SrCaNBr in #166 was studied in HSE06, where its unit cell volume (hexagonal axes, 24 atoms) equals 538.2 Å³.